DFT results

tetragonal Ni6RhZn in P4/mmm, No. 123; r2SCAN meta-GGA; electrons per atom (filled shells, Ni 3d): 8.8; band centre from the Fermi level (filled shells, Ni 3d): -2.19 eV; electrons per atom (filled shells, Rh 4d): 8.4; band centre from the Fermi level (filled shells, Rh 4d): -3.31 eV; electrons per atom (filled shells, Zn 3d): 10; band centre from the Fermi level (filled shells, Zn 3d): -7.43 eV
HfTi3Fe2Pd3Sn4 in P42mc; r2SCAN meta-GGA (remark: the magnetic order is undecided); largest atomic moment: 2.51 μB; magnetisation: 0.15 T; size of the spin polarisation at Fermi level: 43 %; lead of parallel spins over the best other order: 0.0 meV per magnetic atom
tetragonal RbK2CoO4 in I-42m, No. 121; r2SCAN+U; mean electron mass: 27.00 m_e
hexagonal Ba4Sm4Zn3PtO15 in P63mc, No. 186; r2SCAN meta-GGA; electrons per atom (filled shells, Ba 5p): 5.9; band centre from the valence band top (filled shells, Ba 5p): -11.32 eV; electrons per atom (filled shells, Sm 5d): 1.3; band centre from the valence band top (filled shells, Sm 5d): -2.95 eV; electrons per atom (filled shells, Zn 3d): 9.9; band centre from the valence band top (filled shells, Zn 3d): -5.16 eV
ScPdAgIn in F-43m; r2SCAN meta-GGA; electrons per atom (filled shells, In 5s): 1.2; band centre from the Fermi level (filled shells, In 5s): -6.27 eV; electrons per atom (filled shells, In 5p): 2.7; band centre from the Fermi level (filled shells, In 5p): -2.79 eV
trigonal AlGeO3 in P-31m, No. 162, H interstitial defect; r2SCAN with HSE06 band edges; unpaired electrons (charge +1): 0.00; unpaired electrons (charge 0): 1; unpaired electrons (charge -1): 0.00
tetragonal Ba4AgGa in P4/mmm, No. 123; r2SCAN+rVV10; energy of formation: -0.2 eV/atom
monoclinic SrBiO2(NO3) in Cm, No. 8; r2SCAN meta-GGA; mean electron mass: 3.70 m_e
Ta2Cr3Co in R-3m; SOGGA; computed band gap: 0.0 eV
rhombohedral ordered Sc0.5In0.5N in R3m, No. 160; r2SCAN meta-GGA; volume: 15 Å³/atom
tetragonal CuGaAlO4 in P4122, No. 91, 600 K; r2SCAN meta-GGA; lattice thermal conductivity (a): 7.6 W/(m K); lattice thermal conductivity (b): 7.6 W/(m K); lattice thermal conductivity (c): 6.0 W/(m K)
antifluorite diiridium phosphide; r2SCAN meta-GGA; interband ε2 (0.5 eV): 29; interband ε2 (0.75 eV): 15; interband ε2 (1 eV): 8.9; interband ε2 (1.25 eV): 4.7; interband ε2 (1.5 eV): 3.3; interband ε2 (2 eV): 4.8
monoclinic PdBr2 (palladium dibromide) in C2/c, No. 15, electrons in the conduction band; r2SCAN + SOC (remark: The undoped crystal's own electrons and holes change the coefficient by 10 μV/K or more up to 10¹⁹ per cm³ at 900 K, and the second set's often at heavier doping and lower temperature too. Those values hang on the gap, and on giving electrons and holes the same relaxation time. r2SCAN usually makes a gap too narrow. HSE06 gives these bands a gap of 1.84 eV); highest power factor over relaxation time (with a coefficient of at least 100 microvolt per K, 300 K): 10 ×10¹⁰ W/(m K² s)
orthorhombic TiGe in Pnma, No. 62; r2SCAN meta-GGA; permittivity at 633 nm (ε1): 0.54; permittivity at 633 nm (ε2): 19
monoclinic Rb6HBr3F2 in C2/m, No. 12; HSE06 hybrid DFT; computed band gap: 4.8 eV
NiPt5GaAl in P4/mmm, (112) surface; RPBE; adsorption energy of H by RPBE: -0.49 eV; adsorption energy of OH by RPBE: 0.08 eV; adsorption energy of H less that of OH by RPBE: -0.58 eV
orthorhombic La2AcGaN4 in Cmcm, No. 63; r2SCAN meta-GGA; electrons per atom (filled shells, Ga 4p): 1.0; band centre from the valence band top (filled shells, Ga 4p): -3.10 eV; electrons per atom (filled shells, Ac 6d): 1.3; band centre from the valence band top (filled shells, Ac 6d): -2.12 eV; electrons per atom (filled shells, Ac 5f): 0.4; band centre from the valence band top (filled shells, Ac 5f): -2.11 eV
cubic CaHF (calcium fluoride hydride) in F-43m, No. 216; r2SCAN meta-GGA; energy above hull: 24 meV/atom; cohesive energy: 4.20 eV/atom; density: 2.50 g/cm³
monoclinic CoP2 (cobalt diphosphide) in P21/c, No. 14, missing Co atom; r2SCAN with HSE06 band edges (remark: further charges may be stable); transition level above valence band (+1/0): 0.49 eV; transition level below conduction band (+1/0): 0.27 eV
rhombohedral Sr3GeN3 in R-3, No. 148; HSE06 hybrid DFT; electronic permittivity: 5.99; refractive index: 2.45; birefringence: 0.412; reflectance below the gap: 0.176; electronic polarisability: 19.8 Å³ per formula unit
monoclinic C4H4CoN2O10V4 in P21/m, No. 11; r2SCAN+rVV10; energy of formation: -1.5 eV/atom
KNa2PuO5 in Immm; r2SCAN meta-GGA; energy above hull: 23 meV/atom; cohesive energy: 4.52 eV/atom; density: 4.94 g/cm³; formation energy with spin-orbit coupling: -2.310 eV/atom
triclinic C13H14CoN2O8S2 in P-1, No. 2; r2SCAN+rVV10; electrons per atom (filled shells, N 2p): 3.5; band centre from the valence band top (filled shells, N 2p): -5.21 eV; electrons per atom (filled shells, H 1s): 0.6; band centre from the valence band top (filled shells, H 1s): -6.98 eV; electrons per atom (filled shells, Co 3d): 7.2; band centre from the valence band top (filled shells, Co 3d): -1.78 eV
Ga3Al2BAs6 in P3m1; DFT (PBEsol); energy of formation: -0.2 eV/atom